1. Sc2MgZrAs4 (space group I4/mmm), pair: Mg Zr: a learned potential, in random cells that it relaxed and DFT didn't ordering energy by a learned potential, in cells that it relaxed and DFT didn't 4 meV per atom